We ran r2SCAN, harmonic on aluminum titanate (Pnma) and found that its highest lattice vibrational frequency from the r2SCAN meta-GGA is 989 cm⁻¹, its r2SCAN frequency of the softest primitive-cell-doubling mode (negative when imaginary) is 76 cm⁻¹ and its r2SCAN first phonon gap ω_top/ω_bottom (no gap = 1) is 1.
We ran r2SCAN, harmonic on CuSn₂As₃ (Cc) and found that its highest lattice vibrational frequency from the r2SCAN meta-GGA is 236 cm⁻¹, its minimum r2SCAN phonon frequency at cell-doubling zone-boundary points (negative if imaginary) is 39 cm⁻¹, its r2SCAN first phonon gap ω_top/ω_bottom (no gap = 1) is 1, its 1D u_rms(Sn) at 0 K (r2SCAN) is 0.0394 Å, its tin phonon band centre ωav (r2SCAN) is 129 cm⁻¹ and its average force constant of the Sn atoms from the r2SCAN meta-GGA is 150 N/m.
When Ta₃Zn₂N (P4₁32) is calculated with r2SCAN, harmonic, the highest lattice vibrational frequency from the r2SCAN meta-GGA is 651 cm⁻¹, the minimum r2SCAN phonon frequency at cell-doubling zone-boundary points (negative if imaginary) is 72 cm⁻¹, the r2SCAN first phonon gap ω_top/ω_bottom (no gap = 1) is 2.55 and the volumetric lattice heat capacity CV/V at 298 K from r2SCAN harmonic phonons is 2.606 MJ/(m³·K).
When La₂Au₃In₅ (Cmc2₁) is calculated with r2SCAN, harmonic, the highest lattice vibrational frequency from the r2SCAN meta-GGA is 166 cm⁻¹, the minimum r2SCAN phonon frequency at cell-doubling zone-boundary points (negative if imaginary) is 19 cm⁻¹, the r2SCAN first phonon gap ω_top/ω_bottom (no gap = 1) is 1, the 1D u_rms(Au) at 0 K (r2SCAN) is 0.0371 Å, the gold phonon band centre ωav (r2SCAN) is 76 cm⁻¹ and the average force constant of the Au atoms from the r2SCAN meta-GGA is 80 N/m.